Simulation summary

We ran r²SCAN+rVV10 on Ag(111) on NbC(110) and found that its ideal work of separation is 2.47 J/m², its work of adhesion (capped at twice the metal surface energy) is 2.47 J/m², its equilibrium wetting angle θeq is 6 degrees and its interfacial separation is 2.30 angstrom.
We ran r²SCAN on anti-CdI2-type dititanium monoxide (under uniaxial strain of -0.5% in the [0001] direction) and found that its electronic density of states near the Fermi level (within about 0.2 eV) is 0.317 states/eV per atom, its mean Fermi speed is 4.279 10⁵ m/s, its energy relative to the unstrained structure is 0.490 meV/atom and its σ (uniaxial, tension positive) is -1.602 GPa.
We ran rVV10 on Pt3TeS2Se3 (Cm) and found that its frequency of the lowest Γ-point optical mode (negative values denote imaginary frequencies) is 65.27 cm-1.
We ran HSE06 on the double perovskite Ba₂YSbO₆ (111) surface (a half-occupied layer of Y termination above BaO₃, from the bulk band edges) and found that its E_vac − E_VBM is 3.81 eV.
When Ba3Nb2Mo2O12 (Fdd2) is calculated with r²SCAN, the theoretical bandgap energy is 0.00 eV.
When a V_Mg center in triclinic calcium magnesium diphosphate (CaMgP₂O₇) (P1̄, #2) (in the growth regime where the defect forms most readily) is calculated with r²SCAN with HSE06 band edges, the formation energy with the Fermi level at midgap is -0.12 eV.
When In2SeS (R3m) is calculated with rev-vdW-DF2, the C13 is 13.21 GPa, the C33 is 32.64 GPa, the C44 is 9.56 GPa and the νH is 0.271.
We ran r²SCAN on KAuIn3 (I4mm) and found that its spectral width of the indefinite-permittivity range is 0.00 eV and its ⟨ε2^inter⟩ (800–2500 nm) is 24.
We ran r²SCAN+U on orthorhombic BiMg₂CrO₆ (Cmcm, #63) and found that its Cr atomic magnetic moment μ(Cr) is 0.77 μ_B.
We ran r²SCAN on Ho2O2(CN2) (P-3m1) (remark: 4f levels left out) and found that its hull distance is 0.0 meV/atom and its theoretical density is 7.00 g/cm³.
We ran PBEsol on MgNi3S4 (P-43m) (+1.5% shear strain between [001] and [110]) (remark: without LO-TO splitting) and found that its top zone-centre optical mode is 461 cm-1.
When LaVMnP2 (I-4m2) is calculated with PBEsol, the total magnetic moment per atom is 0.24 μ_B/atom.
When SrPdIn2Ge (I4mm) is calculated with r²SCAN, the Sr-4d N(EF) per eV per Sr atom is 0.27, the Pd-4d N(EF) per eV per Pd atom is 0.20, the In-5s N(EF) per eV per In atom is 0.095, the In-5p N(EF) per eV per In atom is 0.25, the Ge-4s N(EF) per eV per Ge atom is 0.017 and the Ge-4p N(EF) per eV per Ge atom is 0.42.
We ran HSE06+SOC on free holes in cubic Mg₄P₆N₁₂Te (I4̄3m, #217) and found that its Seebeck coefficient α for a doping density of 1e+18/cm³ at room temperature is 681 uV/K, its Seebeck coefficient α for a doping density of 1e+19/cm³ at room temperature is 484 uV/K, its Seebeck coefficient α for a doping density of 1e+20/cm³ at room temperature is 290 uV/K and its Seebeck coefficient α for a doping density of 1e+21/cm³ at room temperature is 125 uV/K.
We ran rev-vdW-DF2 on monoclinic ZrTiTe₄ (P2/m, #10) (+1.2% (100) biaxial strain) and found that its cell volume per atom is 28.6 Å^3/atom.
When a neutral V_Se center in monoclinic AgAuSe₄ (P2₁/m, #11) (μ_Se at the Se-rich limit) is calculated with r²SCAN+rVV10, the ΔEf is 1.40 eV.
We ran HSE06+SOC on triclinic LiMoS₂ (P1̄, #2) and found that its thermoelectric power of the undoped crystal along its lowest-resistivity direction at 900 K is -376 uV/K, its undoped Seebeck coefficient along the second-best conducting direction at 900 K is -594 uV/K and its intrinsic thermopower along the third most conductive direction at 900 K is -479 uV/K.
We ran r²SCAN on tetragonal Ga₂AlN₃ (I4̄m2, #119) (remark: without LO-TO splitting) and found that its top zone-centre optical mode is 755 cm-1.
When tetragonal Zr₄AlGe (P4/mcc, #124) is calculated with r²SCAN, the electronic density of states at the Fermi level N(EF) is 0.75 per eV per atom.
We ran r²SCAN on CoSn2 (Cmce) and found that its bulk modulus B is 74 GPa.
We ran r²SCAN+rVV10 on C10H11NO2S (P-1) and found that its hull distance is 191 meV/atom, its E_coh is 4.84 eV atom⁻¹ and its theoretical density is 1.46 g/cm³.
We ran r²SCAN+rVV10 with HSE06 band edges on Pmn2₁ Ag₃PSe₄(110) covered by Pnma IrSi(011) (remark: this method failed a lab check: a barrier's change between two metals on one substrate) and found that its n-SBH is 0.604 eV and its p-SBH is 0.724 eV.
When the (100) surface of V4MoFe (P4/mmm) (ending in half a plane of V2Fe over V2Mo) is calculated with r²SCAN, the surface energy γ is 2.94 J/m².
We ran HSE06+SOC on electrons in Zn2Sn2Sb3As (C2) and found that its largest ratio of power factor to scattering time at room temperature with a thermopower of at least 100 μV/K in magnitude is 3.7 ×10¹⁰ W/(m K² s) and its largest ratio of power factor to scattering time at 600 K with a thermopower of at least 100 μV/K in magnitude is 13 ×10¹⁰ W/(m K² s).
We ran Boltzmann equation in the hybrid HSE06 on monoclinic Li₂NiGeO₄ (C2/m, #12) (temperature: 300) (remark: without scattering by spins) and found that its HSE06 lattice thermal conductivity κ_lat at room temperature, averaged over x, y and z is 11.4 W/(m K), its HSE06-BTE phonon thermal conductivity at room temperature, minimised over all directions is 5.93 W/(m K) and its ratio of κL along the most conductive direction to that along the least conductive at room temperature (Boltzmann transport, HSE06) is 2.62.
We ran r²SCAN+rVV10 with HSE06 band edges on Pm3̄m RbCaF₃(100) covered by Im3̄m Na(100), coincidence cell 3 (remark: this method failed a lab check: a barrier's change between two metals on one substrate) and found that its n-SBH is 1.38 eV and its p-SBH is 7.34 eV.
We ran r²SCAN on tetragonal Fe₄CoZn₄ (I4/mmm, #139) and found that its cell volume per atom is 12.4 Å^3/atom.
We ran r²SCAN+SOC on orthorhombic V₃Co₅ (Cmmm, #65) and found that its spin magnetisation is 0.58 T.
When tetragonal TaRhIrGa (I4̄m2, #119) is calculated with r²SCAN, the second-order elastic constant C11 is 332 GPa, the second-order elastic constant C12 is 240 GPa, the second-order elastic constant C13 is 193 GPa, the second-order elastic constant C33 is 435 GPa, the second-order elastic constant C44 is 85.7 GPa and the second-order elastic constant C66 is 189 GPa.
When trigonal HfWNbC₃ (P3m1, #156) is calculated with MACE-MPA-0 (machine-learned potential) (remark: without LO-TO splitting), the top zone-centre optical mode is 607 cm-1.
When Ia3̄ Y₂O₃(110) on a P2₁/m HfSe₃(001) substrate is calculated with r²SCAN+rVV10, the ideal work of separation is 0.455 J/m², the minimum atom–atom distance between film and substrate is 3.08 angstrom and the interfacial dipole shift is -0.312 eV.
When tetragonal ZrTi₂Ir₃ (P4/mmm, #123) is calculated with r²SCAN, the unscreened Drude plasma frequency ħω_p is 3.71 eV, the minimum Drude plasma frequency over polarization directions is 2.14 eV, the lowest plasmon energy is 13.10 eV, the solar absorptance of an opaque sample is 42 %, the daylight transmission at 10 nm thickness is 14 % and the spectral width of the indefinite-permittivity range is 0.00 eV.